| compound | symmetry | theory | result |
|---|---|---|---|
| intermetallic Sc4FeCu3 | Pmmm | DFT-r2SCAN | cell volume (8 atoms) 132.0 Å³ |
| sodium indium niobium oxide (Na2InNbO4) | I-42m | DFT-r2SCAN | unit cell volume 262.4 Å³; number of atoms in the cell 16; volume per atom 16.40 Å³ |
| Ba2SrTiSn2O9 | P-3m1 | r2SCAN+D3(BJ)-ATM | unit cell volume (15 atoms) 199.5 Å³; volume per atom 13.30 Å³ |
| FHMg | I41md | DFT-PBEsol | unit cell volume 254.3 Å³; number of atoms in the cell 24 |
| GaInSSe2TeZn | P1 | PET-OMAD-S+D3(BJ) (machine-learned potential) | volume of the conventional unit cell (7 atoms) 173.7 Å³ |
| CsAl(CO3)2 | R-3 | DFT-HSE06 | unit-cell volume (hexagonal axes) 396.0 Å³; number of atoms in the cell 30 |
| intermetallic Cu3Zn3In | P4/nmm | DFT-r2SCAN | volume of the conventional unit cell (Z = 10) 1002 Å³; volume per atom 14.31 Å³ |
| Zr2NiAs | P21/m | DFT-r2SCAN | cell volume V (Z = 2) 141.1 Å³ |
| intermetallic SrTi3Sn5 | P6/mmm | DFT-r2SCAN | unit-cell volume (Z = 1) 216.8 Å³ |
| intermetallic Ti4NiAg | P4/mmm | r2SCAN+rVV10 | cell volume V (6 atoms) 93.76 Å³ |
| intermetallic YPt2Au | P4/mmm | DFT-r2SCAN | unit-cell volume (4 atoms) 71.28 Å³ |
| AgCuHf2K2Te6 | Amm2 | DFT-r2SCAN | unit cell volume (Z = 2) 722.2 Å³ |
| PbSSeSn | R3m | PET-MAD-S 1.6 (machine-learned potential) | unit-cell volume (hexagonal axes) 325.3 Å³; number of formula units Z 3 |
| Fe6Co6PtNi | P4mm | EAM (force field) | volume of the conventional unit cell (14 atoms) 160.4 Å³ |
| cubic perovskite BaO3Zr | - | r2SCAN+rVV10 | cell volume V (Z = 1) 73.74 Å³ |
| scandium aluminum phosphide (ScAlP2) | P3m1 | PET-MAD-S 1.6 (machine-learned potential) | volume of the conventional unit cell 93.54 Å³; number of formula units Z 1 |